First-principles data

Co3Ni (space group Fm-3m) by DFT (r2SCAN) => volume of the unit cell (16 atoms) 174.1 Å³
monoclinic sodium antimonite (NaSbO₂) (space group C2/c) by DFT (PBEsol) => volume of the unit cell 241.6 Å³, number of formula units Z 4
orthorhombic Cd₅ZnSe₅Te (space group Pmm2) by SevenNet-l3i5 (machine-learned potential) => cell volume V (12 atoms) 357.9 Å³
orthorhombic lithium chlorate (LiClO₃) (space group Pmn2₁) by DFT (r2SCAN) => volume of the conventional unit cell 510.0 Å³, number of formula units Z 8, volume per atom 12.75 Å³